{"compound": "zinc-blende gallium(III) arsenide", "system": "titanium interstitial migration, q=+1, unpaired electrons: 3", "method": "r²SCAN", "three-dimensional diffusion barrier [eV]": 1.54}
{"compound": "α-quartz silicon dioxide", "system": "hydrogen interstitial migration, q=+1", "method": "CCSD(T) embedded in RPA+", "remark": "this method missed its lab check", "[0 0 1] migration barrier [eV]": 0.40}
{"compound": "diamond-cubic silicon", "system": "zinc interstitial migration, q=+2", "method": "CCSD(T) embedded in RPA+", "three-dimensional diffusion barrier [eV]": 0.44}
{"compound": "zircon-type hafnium orthosilicate", "system": "fluorine interstitial migration, q=+1", "method": "r²SCAN", "remark": "this method missed its lab check", "[1 0 0] migration barrier [eV]": 1.71}
{"compound": "ZrO2", "space_group": "P21/c", "system": "S migration by the vacancy mechanism, monoclinic, on O's site, paired with a vacancy of O, charge +2", "method": "HSE", "(1 0 0) in-plane migration barrier [eV]": 2.30}
{"compound": "zinc-blende aluminum arsenide", "system": "gold interstitial migration, q=+1", "method": "r²SCAN", "three-dimensional migration energy [eV]": 0.22}
{"compound": "GaP", "system": "Si migration by the interstitial mechanism, zinc-blende, charge 0", "method": "RPA+ on r2SCAN's orbitals", "three-dimensional diffusion barrier [eV]": 1.01}
{"compound": "bixbyite yttrium(III) oxide", "system": "copper interstitial migration, q=+1", "method": "HSE", "remark": "The test that the top is a first-order saddle didn't settle", "three-dimensional migration energy [eV]": 0.79}
{"compound": "diamond-cubic carbon", "system": "bromine interstitial migration, q=+1", "method": "CCSD(T) embedded in RPA+", "remark": "not checked against measurements", "three-dimensional diffusion barrier [eV]": 5.53}
{"compound": "rutile titania", "system": "diffusion of titanium-site zirconium via titanium vacancies, q=-4", "method": "RPA+ on HSE06's orbitals", "remark": "this method missed its lab check", "[0 0 1] migration barrier [eV]": 2.26}
{"compound": "ordered AlSb0.5As0.5", "space_group": "P-4m2, no. 115", "system": "vacancy-mediated aluminum self-diffusion, ion charge: 3, path: the easiest", "method": "HSE06 on a learned potential's paths", "migration energy [eV]": 1.29}
{"compound": "wurtzite zinc(II) oxide", "system": "chromium interstitial migration, q=+3, unpaired electrons: 3", "method": "HSE", "(0 0 1) in-plane migration barrier [eV]": 1.26}
{"compound": "β-silicon nitride", "system": "bromine interstitial migration, q=+1", "method": "HSE", "remark": "this method missed its lab check", "[0 0 1] migration barrier [eV]": 0.40}
{"compound": "zinc-blende boron nitride", "system": "nickel interstitial migration, q=+2, unpaired electrons: 2", "method": "RPA+ on r2SCAN's orbitals", "remark": "this method missed its lab check", "three-dimensional diffusion barrier [eV]": 1.26}
{"compound": "wurtzite aluminum nitride", "system": "diffusion of aluminum-site yttrium via aluminum vacancies, q=-3", "method": "r²SCAN", "(0 0 1) in-plane migration barrier [eV]": 2.86, "highest saddle-point energy for solute jumps [eV]": 0.65, "3D migration energy Em (upper bound) [eV]": 3.02}
{"compound": "zinc-blende magnesium telluride", "system": "magnesium interstitial migration, ion charge: 2, path: the easiest", "method": "HSE06 on a learned potential's paths", "migration energy [eV]": 0.78}